## Ca2FeO3 (space group P-3m1)
r2SCAN results
volume of the conventional unit cell: 73.53 Å³
number of formula units Z: 1
volume per atom: 12.25 Å³

## AlCrO2 (space group R-3m)
r2SCAN results
volume of the conventional unit cell (hexagonal axes, 12 atoms): 124.6 Å³

## LaY2P3 (space group P-3m1)
r2SCAN+rVV10 results
volume of the conventional unit cell: 145.9 Å³
number of atoms in the cell: 6

## TlSr2InCl6 (space group Amm2)
r2SCAN+rVV10 results
volume of the conventional unit cell (Z = 2): 603.6 Å³
volume per atom: 30.18 Å³